DFT results

compound & space group & method & remark & result \\
\hline
InCrCN & #123 & AM05 & another spin order may be lower & net moment 2.41 μB/formula unit \\
BaZnI4 & #88 & HSEsol & - & magnetic moment per formula unit 0.00 μB \\
half-Heusler ErPtSb & - & DFT-r2SCAN & other calculations of this phase find no net moment & magnetic moment 2.95 μB per formula unit \\
manganese(II) fluoride & #125 & DFT-PBEsol & - & total magnetic moment per formula unit 0.00 μB \\
TiW2Au & P4/nmm & DFT-r2SCAN & - & total magnetic moment per formula unit 0.00 μB \\
Ti5Si2Bi & #140 & DFT-r2SCAN & - & magnetic moment 0.00 μB per formula unit \\
TlRuCrO6 & P312 & DFT-PBEsol & other calculations of this phase find no net moment & net magnetic moment 0.77 μB/formula unit \\
Sr23Ca8CrO32 & #123 & r2SCAN0 & the magnetic order is undecided & magnetic moment 4.00 μB/formula unit \\
SrZn2Te2O7 & #5 & DFT-r2SCAN & - & total magnetic moment per formula unit 0.00 μB \\
BaLa(BO3)(CO3) & #11 & DFT-r2SCAN & - & net magnetic moment 0.00 μB per formula unit \\
L10 MnGa & P4/mmm & revPBE & other calculations of this phase find no net moment & magnetic moment per formula unit 2.51 μB \\
Cs2LiScCl6 & #164 & r2SCAN+rVV10 & - & total magnetic moment 0.00 μB per formula unit \\